Computed values

MnSe6Ti3 [R-3] / r2SCAN (remark: without scattering by electrons or spins) / BTE-calculated LTC along the a axis at 300 K using r2SCAN 3.12 W/m·K / phonon thermal conductivity along b at 300 K from r²SCAN Boltzmann transport calculations 3.12 W/m·K / lattice thermal conductivity along [001] at 300 K obtained by solving the BTE with r2SCAN force constants 1.53 W/m·K / Tr(κ_L)/3 of the isotopically pure material at 300 K (BTE, r2SCAN functional) 2.61 W/m·K / phonon thermal conductivity κ_ph in the direction where it is highest, from the Boltzmann equation with r2SCAN at 300 K 3.12 W/m·K